Re2FeSn3 (space group Cmmm), on the lattice of Mn2FeSn3
functional: DFT-r2SCAN
DOS near E_F (about ±0.2 eV): 0.625 states/eV per atom
spin polarization around the Fermi energy: 2.64 %
maximum site-projected spin moment: 2.704 Bohr magnetons

Ba2AuIn3Ga4 (space group P-4m2)
functional: DFT-r2SCAN
main component V_zz of the EFG tensor at Ba: -2.65 ×10²¹ V/m²
Ba quadrupolar asymmetry parameter η_Q: 0.50
Ba NQCC (absolute value): 15.1 MHz
highest ν_NQR(Ba): 7.87 MHz

Ni₂SmSn₂ (010) surface (space group P2₁/m, #11), non-spin-polarized
functional: DFT-r2SCAN
surface energy σ: 1.21 J/m2

LaFe2PN (space group Cmcm)
functional: DFT-r2SCAN
C44: 79.5 GPa
C55: 92.4 GPa
C66: 91.0 GPa

wurtzite BeO (space group P6₃mc, #186), B(Be)
functional: DFT-HSE06
remark: B_Be(-4) can rearrange into a lower defect; B_Be(-4) may not be converged
net spin moment at charge -4: 1 Bohr magnetons

BaSn₅ (space group Immm, #71)
functional: DFT-r2SCAN
mean Ba Bader volume: 28.6 Å³
mean Sn Bader volume: 31.5 Å³

La4Al3Si (space group Pmm2)
functional: DFT-r2SCAN
C11: 91.9 GPa
C12: 32.5 GPa
C13: 23.0 GPa
C22: 79.6 GPa
C23: 35.5 GPa
C33: 87.4 GPa

face-centered cubic rhodium(100)/pyrite cobalt disulfide (100)
functional: r²SCAN+rVV10
W_sep: 2.60 J/m2
shortest distance across the interface: 2.24 Å
contact potential difference: 0.39 eV

FrCrF4 (space group P-62m)
functional: r²SCAN+U
net magnetization: 0.00 μB per atom

LaRuAl11 (space group C2/m)
functional: DFT-r2SCAN
optical reflectivity R at 450 nm: 66 %
optical reflectivity R at 550 nm: 69 %
optical reflectivity R at 633 nm: 71 %
optical reflectivity R at 650 nm: 71 %

Si₀.₉₀₆₂₅Ge₀.₀₆₂₅Sn₀.₀₃₁₂₅/Ge₀.₂₁₈₇₅Si₀.₇₈₁₂₅ heterojunction on a (001) Si₀.₇₅Ge₀.₂₅ substrate
functional: HSE06 + SOC
conduction band offset (second layer relative to the first layer): 0.062 eV
valence band offset (first layer relative to the second layer): -0.029 eV
calculated bandgap of the first layer: 0.990 eV
calculated bandgap of the second layer: 1.023 eV

Ag₃Se₄V (100) surface (space group P4̄3m, #215)
functional: r²SCAN+rVV10
surface ionization energy: 4.37 eV

Ba(OH)₂·H₂O (space group Pmc2₁, #26)
functional: r²SCAN+rVV10
upper limit of the phonon spectrum: 3762 cm-1
highest LO phonon frequency at Γ: 3762 cm-1
phonon band centre: 950 cm-1
Debye temperature θ_D from the average phonon frequency: 1822 K
largest phonon DOS gap: 1107 cm-1
phonon zero-point energy E_ZP: 176.6 meV/atom

NaPuF4 (space group P4/mmm)
functional: r²SCAN+U
mean Na Bader volume: 8.3 Å³
mean Pu Bader volume: 17.8 Å³
mean F Bader volume: 15.0 Å³

GaO₄P (space group R3̄, #148)
functional: DFT-r2SCAN
remark: has imaginary modes; without LO-TO splitting
highest phonon wavenumber at q = 0 (without LO–TO splitting): 1240 cm-1

LiTe₃TlU (space group Cmcm, #63)
functional: DFT-HSE06
calculated electronic band gap: 1.59 eV

GeMgNa₂O₄ (space group Pc, #7)
functional: DFT-r2SCAN
NLO coefficient d_powder: 0.28 pm/V
largest second-harmonic generation d coefficient for all-parallel polarisations: 0.48 pm/V
Miller's rule coefficient Δ: 0.070 pm/V

BiLa₂SbSc₂ (100) surface (space group I4mm, #107), 4.5 Å thick film
functional: DFT-PBEsol
surface energy σ: 1.06 J/m2

Cl₆Cs₂MnSn (space group Fm3̄m, #225)
functional: r²SCAN+U+rVV10
average Bader charge of Cs: 0.88 e
average Bader charge of Mn: 1.45 e
average Bader charge of Sn: 1.36 e
average Bader charge of Cl: -0.76 e

Ba₂GaO₄ (space group I4/mmm, #139)
functional: SevenNet-l3i5 (machine-learned potential)
shear modulus (VRH average): 35.68 GPa
E_Hill: 92.79 GPa
second-order elastic constant C11: 123.4 GPa
second-order elastic constant C12: 57.12 GPa
second-order elastic constant C13: 53.08 GPa
second-order elastic constant C33: 124.0 GPa

Al₃AsSb₂ (space group P4̄m2, #115)
functional: DFT-r2SCAN
directional harmonic mean hole mass ⟨1/m_h*⟩⁻¹: 0.223 mₑ

BaP₃Pd₅ (space group Cmcm, #63)
functional: DFT-r2SCAN
density of states at the Fermi level: 0.40 per eV per atom

Pt5GeSi (space group P4/mmm)
functional: DFT-r2SCAN
plasma energy ħω_p: 2.55 eV
√⟨v_F²⟩: 5.74 ×10⁵ m/s
figure of merit ρ_0λ: 44.4 ×10⁻¹⁶ Ω m²
lowest plasma frequency ω_p: 2.48 eV
maximum plasma frequency: 2.70 eV
ρλ product along the best axis: 44.3 ×10⁻¹⁶ Ω m²

AgSc₂Zr₂ (space group I4/mmm, #139)
functional: r²SCAN+D3(BJ)
formation energy: -0.10 eV per atom